DFT results

When Au2 Ge2 La1 in P4/nmm, #129 is calculated with r2SCAN, the average imaginary part of the interband relative permittivity (800–2500 nm) is 33.
We ran r2SCAN+U on Li6 Ni2 O7 in P-1, #2 and found that its average partial charge on lithium by Bader partitioning is 0.89 e, its average partial charge on nickel by Bader partitioning is 1.53 e and its average partial charge on oxygen by Bader partitioning is -1.20 e.
When Hf1 La2 O6 Sr1 in R-3, #148 is calculated with HSE12, the calculated band gap E_g is 5.94 eV.
When Ca3Al2(SO4)(OH)2F8·2H2O in C2/c, #15 is calculated with HSE06, the calculated smallest direct gap is 7.82 eV and the calculated band gap including spin-orbit coupling is 7.81 eV.